{"compound": "Na3AgLi2Sb2", "space_group": "P3m1", "method": "DFT (r2SCAN)", "remark": "doubtful: the cell and its end members may not have kept one structure", "mixing enthalpy with respect to P63/mmc Na2LiSb and P63/mmc Ag2LiSb [meV per atom]": 5.715}